{"formula": "monoclinic Sr3InGe3 (strontium indium germanide)", "sg": "C2/m, #12", "xc": "r²SCAN", "EFG tensor eigenvalue Vzz for In [×10²¹ V/m²]": 3.98, "quadrupole asymmetry parameter for indium": 0.02, "magnitude of the In quadrupole coupling constant [MHz]": 74.4, "highest nuclear quadrupole resonance frequency of indium [MHz]": 12.4}
{"formula": "full-Heusler GaRu2V(110) slab", "case": "6.3 Å thick film", "xc": "HSE06", "workfunction [eV]": 4.62}
{"formula": "orthorhombic Ni2GeP(211) slab", "sg": "Pbcm, #57", "case": "spin polarisation off", "xc": "r²SCAN", "surface energy γ [J/m2]": 1.25}
{"formula": "Sr2AlVO6", "sg": "Fm-3m", "xc": "HSE06", "calculated smallest valence-to-conduction band separation at the same k-point [eV]": 2.67, "calculated E_gap with SO coupling [eV]": 2.58}
{"formula": "Sc4Se3S", "sg": "Cmmm", "case": "(201) surface", "xc": "r²SCAN", "workfunction [eV]": 2.88}
{"formula": "trigonal CdPtF6 (cadmium platinum fluoride)", "sg": "P-31c, #163", "xc": "r²SCAN", "E_form [eV atom⁻¹]": -1.92}
{"formula": "melilite-type ZnCa2Ge2O7", "xc": "HSE06", "calculated smallest valence-to-conduction band separation at the same k-point [eV]": 4.96, "calculated E_gap with SO coupling [eV]": 4.95, "mass per unit volume [g/cc]": 4.05, "E_hull (compound itself excluded from the hull) [meV per atom]": 32}
{"formula": "tetragonal V-Co-Ni-Zn compound VCoNiZn", "sg": "P4mm, #99", "xc": "r²SCAN", "absorptive part of the interband relative permittivity at 3 eV": 26, "absorptive part of the interband relative permittivity at 5 eV": 8.3}
{"formula": "amorphous Si-Zr-O-N (cation ratio Si:Zr = 75:25, N/(N+O) = 0.56)", "xc": "r²SCAN+rVV10", "remark": "a learned potential made the glass", "dens. [g/cc]": 3.53}
{"formula": "CrV5O12", "sg": "C2", "xc": "r²SCAN+U", "E_above_hull [meV per atom]": 59, "mass per unit volume [g/cc]": 3.54}
{"formula": "tetragonal ordered Au3In0.75Al0.25", "sg": "P4/mmm, #123", "xc": "r²SCAN", "volume [Å³ per atom]": 18.0}
{"formula": "cubic Li-Mo-Os-Al compound LiMoOsAl", "sg": "F-43m, #216", "xc": "WC", "lowest optical-branch frequency at the BZ center (negative for an imaginary mode) [cm^-1]": 189.2}
{"formula": "BaCu4Si2", "sg": "Cmmm", "xc": "r²SCAN", "CIELAB lightness L*": 76, "CIELAB red-green coordinate a*": -3, "b* value": 2, "chroma C*": 4}
{"formula": "orthorhombic CuGeON", "sg": "Pmc2_1, #26", "xc": "r²SCAN", "single-axis rms displacement u_rms (Cu, 298 K) [Å]": 0.095, "single-axis rms displacement u_rms (Ge, 298 K) [Å]": 0.069, "single-axis rms displacement u_rms (O, 298 K) [Å]": 0.096, "single-axis rms displacement u_rms (N, 298 K) [Å]": 0.075}
{"formula": "Al2BiSb", "sg": "I-42d", "case": "Sb vacancy", "xc": "r²SCAN+rVV10 with HSE06 band edges", "ZPL for capture of a valence-band hole (initial charge state 0) [eV]": 0.64, "relaxation energy E_rel (hole capture, initial charge 0) [eV]": 0.40, "mean phonon energy ħω for hole capture at q = 0 [meV]": 8, "Huang–Rhys factor (lower bound) for hole capture in the 0 charge state": 49.5, "classical hole capture barrier (q = 0) [eV]": 0.04}
{"formula": "orthorhombic MnOF", "sg": "Imma, #74", "xc": "r²SCAN+U", "⟨q_Bader⟩(Mn) [e]": 1.91, "⟨q_Bader⟩(O) [e]": -1.14, "⟨q_Bader⟩(F) [e]": -0.77}
{"formula": "MgRuPdIn", "sg": "F-43m", "case": "-2.4% biaxial strain in the (111) plane", "xc": "HSE06", "volume [Å³ per atom]": 15.4}
{"formula": "trigonal Sr3HfTi2O9 (strontium hafnium titanium oxide)", "sg": "P-3m1, #164", "xc": "r²SCAN shifted to the HSE06 gap", "n(0)": 2.12, "electronic dielectric constant": 4.50, "n at 589 nm": 2.18, "birefringence in the long-wavelength limit": 0.000, "Δn(589 nm)": 0.001, "V-number": 24}
{"formula": "Zr3FeGa3", "sg": "C2/m", "xc": "r²SCAN", "largest on-site spin moment (sphere-integrated) [Bohr magnetons]": 2.60}
{"formula": "monoclinic Ag3CuPd3O8 (silver copper palladium oxide)", "sg": "C2/m, #12", "xc": "r²SCAN", "crystal binding energy relative to isolated atoms [eV atom⁻¹]": 3.58, "mass per unit volume [g/cc]": 6.74}
{"formula": "tetragonal MgHgCd2S4 (magnesium mercury cadmium sulfide)", "sg": "I-42m, #121", "xc": "r²SCAN + SOC", "undoped electrical conductivity over relaxation time along the a axis at 900 K [×10¹⁸ per Ω m s]": 0.00030, "σcc/τ at zero doping and T = 900 K [×10¹⁸ per Ω m s]": 0.00028}
{"formula": "MgSc6VN8", "sg": "Fm-3m", "case": "double counting: following, bands: r2scan, kelvin: 600", "xc": "r²SCAN+DMFT at 600 K, paramagnetic", "DMFT bandgap Eg in the PM phase [eV]": 0.0, "maximum persistent local moment μ_loc (one Cartesian component, paramagnetic DMFT) [Bohr magnetons]": 0.60, "highest DMFT-calculated instantaneous local moment along the quantization axis [Bohr magnetons]": 1.67}
{"formula": "monoclinic Ba4PtI4 (barium platinum iodide)", "sg": "C2/m, #12", "xc": "r²SCAN+rVV10", "crystal binding energy relative to isolated atoms [eV atom⁻¹]": 3.92, "mass per unit volume [g/cc]": 5.20, "spin-orbit-corrected formation energy per atom [eV atom⁻¹]": -1.587}
{"formula": "rhombohedral Bi8Te3 (bismuth telluride)", "sg": "R-3m, #166", "xc": "Boltzmann equation in r²SCAN+D4", "coherence fraction κC/(κP + κC) at 300 K from r2SCAN BTE calculations [%]": 7.98, "mean phonon Γ/ω (r2SCAN+vdW, 300 K) [%]": 1.5}
{"formula": "orthorhombic BaMg2P2 (barium magnesium phosphide)", "sg": "Fddd, #70", "xc": "r²SCAN+rVV10", "bulk/shear modulus ratio": 2.69, "longitudinal sound velocity vL [km s⁻¹]": 4.98, "transverse elastic wave velocity vt [km s⁻¹]": 2.48, "average sound velocity [km s⁻¹]": 2.79, "Debye temperature θD [K]": 283, "minimum phonon thermal conductivity [W/m-K]": 0.64}
{"formula": "rhombohedral NaCu4P3 (sodium copper phosphide)", "sg": "R-3m, #166", "xc": "r²SCAN+D3(BJ)-ATM", "D(E) averaged from about 0.2 eV below to about 0.2 eV above EF [states/eV per atom]": 0.425}
{"formula": "TiTa7", "sg": "P4/mmm", "case": "on the lattice of TiMo7", "xc": "LDA", "D(E) averaged from about 0.2 eV below to about 0.2 eV above EF [states/eV per atom]": 1.370}
{"formula": "Li2CuO2", "sg": "Immm", "case": "(101) surface, ending in Li over O, from the bulk band edges", "xc": "r²SCAN", "surface ionization potential (IP) [eV]": 4.66}
{"formula": "Ca3Mn2CoRu3P6", "sg": "F222", "xc": "WC", "remark": "doubtful: it includes the strain energy of another functional's geometry", "E_form [eV atom⁻¹]": -0.91}
{"formula": "Ba6SbS4", "sg": "Cmcm", "xc": "r²SCAN+rVV10", "Ba–S nearest-neighbor distance [Å]": 3.12, "Ba–Sb nearest-neighbor distance [Å]": 3.46}
{"formula": "orthorhombic Ca-Y-Pd-Cu compound CaYPdCu", "sg": "Amm2, #38", "xc": "r²SCAN", "ε′(633 nm)": -5.8, "imaginary part of the dielectric constant at a wavelength of 633 nm": 13}
{"formula": "orthorhombic YbAuSi (ytterbium gold silicide)", "sg": "Imm2, #44", "xc": "r²SCAN", "Fermi-level DOS projected onto Yb 5d orbitals (per eV per Yb atom)": 0.45, "Fermi-level DOS projected onto Yb 4f orbitals (per eV per Yb atom)": 0.66, "Fermi-level DOS projected onto Au 5d orbitals (per eV per Au atom)": 0.055, "Fermi-level DOS projected onto Si 3p orbitals (per eV per Si atom)": 0.19}